DFT results

r²SCAN run on CuCo2CrN (space group P4/mmm) (remark: another spin order may be lower) finished: magnetic moment = 5.43 μB per formula unit
HSE06 run on Mn2NCl (space group Pm) finished: magnetic moment = 0.00 μB per formula unit
HSE06+D3 run on SnPbI4 (space group C2/m) finished: magnetic moment = 0.00 μB per formula unit
HSE06 run on MgBeTe2 (space group I-42d) finished: magnetic moment = 0.00 μB per formula unit
r²SCAN run on Nb2Si (space group I4/mcm) finished: magnetic moment = 0.00 μB per formula unit
r²SCAN run on GaCo3TaHf (space group Cmc21) (remark: the magnetic order is undecided) finished: magnetic moment = 0.00 μB per formula unit
r²SCAN run on CrCu2Na4O6 (space group Cm) (remark: another spin order may be lower) finished: magnetic moment = 4.00 μB per formula unit
r²SCAN run on ZnFe5 (space group P4/mmm) finished: magnetic moment = 12.82 μB per formula unit